Computed values

compound	space group	case	theory	remark	PBEsol harmonic phonon heat capacity C$_{V}$ at 298 K [J/(mol K)]	measured
ZrFe4P2	P42/mnm	-	PBEsol, harmonic, at constant volume	relaxed again to a volume 9% smaller than its try's	149.8	-
cubic Sc$_{16}$Zn$_{7}$RaO$_{32}$	P$\bar{4}$3m	-	PBEsol, harmonic, at constant volume	-	1098	-
orthorhombic calcium titanium oxide (CaTiO3)	Pnma	-	PBEsol, harmonic, at constant volume	-	98.5	heat capacity = 97.709 J/(mol K) (perovskite, 298 K)
orthorhombic tungsten monoboride (WB)	Pnma	-	PBEsol, harmonic, at constant volume	-	37.4	WB (I41/amd): heat capacity = 33.52 J/(mol K) (298.16 K)
monoclinic Ti$_{2}$GaNi$_{4}$Li$_{5}$O$_{12}$	C2	-	PBEsol, harmonic, at constant volume	-	468	-
tetragonal Sc$_{8}$Te	I4/mmm	-	PBEsol, harmonic, at constant volume	-	214.2	-
orthorhombic AuSc$_{2}$	Pnma	element: Au	PBEsol, harmonic, at constant volume	-	71.1	-